First-principles data

Within HSE06 hybrid DFT, the (0001) surface of Ba3YRu2O9 (space group P63/mmc) (ending in half a plane of Y over 3 O, from the bulk band edges) is found to have a surface electron affinity of 1.07 eV.
Within HSE06 hybrid DFT, MgS(100) surface (space group F4̄3m, No. 216) (outermost layer half a plane of Mg, subsurface S, from the bulk band edges) is found to have a surface electron affinity of 1.62 eV.
The (210) surface of Mg3CdSe4 (space group P-43m) (ending in half a plane of MgCd over 2 Se, from the bulk band edges) was studied in HSE06 hybrid DFT, where its surface electron affinity equals 3.78 eV.
Within HSE06 hybrid DFT, Ti₃Pt₄Bi₂Sb₂(101) surface (space group I4̄2m, No. 121) (outermost layer Pt, subsurface Sb, from the bulk band edges) is found to have a surface electron affinity of 3.85 eV.
A sheet of C3NH5Br (space group P-1) (1 layer) was studied in rVV10, where its surface electron affinity equals 3.20 eV.
NiMnP₂O₇(201̄) surface (space group C2, No. 5) (outermost layer O, subsurface O, half a plane of NiMnP₂O₂ and O, from the bulk band edges) was studied in r²SCAN+U, where its surface electron affinity equals 3.97 eV.
The (311̄) surface of vendidaite (Al₂(SO₄)(OH)₃Cl·6H₂O) (outermost layer H (out of O₂H₃), subsurface 2 H, half a plane of O, H, O₂H₂ (out of O₂H₃) and OH, from the bulk band edges) was studied in HSE06 hybrid DFT, where its surface electron affinity equals 1.12 eV.
SnGe₂O₆(111̄) surface (space group C2/c, No. 15) (outermost layer O, subsurface Ge, from the bulk band edges) was studied in HSE06 hybrid DFT, where its surface electron affinity equals 5.61 eV.
Sr₃Mg₂Cu₂As₄(0001) surface (space group P3̄m1, No. 164) (outermost layer Mg, subsurface As, from the bulk band edges) was studied in HSE06 hybrid DFT, where its surface electron affinity equals 2.03 eV.
Within HSE06 hybrid DFT, KSn₂Br₅(101) surface (space group I4/mcm, No. 140) (outermost layer half a plane of Br, subsurface Br and Sn, from the bulk band edges) is found to have a surface electron affinity of 3.69 eV.
SrGa₂O₄(100) surface (space group P2₁/c, No. 14) (outermost layer O, subsurface Sr, from the bulk band edges) was studied in r2SCAN meta-GGA, where its surface electron affinity equals 2.46 eV.
Within r²SCAN+rVV10, the (110) surface of Ag2HgGeTe2Se2 (space group C2) (ending in half a plane of Hg over Se, from the bulk band edges) is found to have a surface electron affinity of 4.82 eV.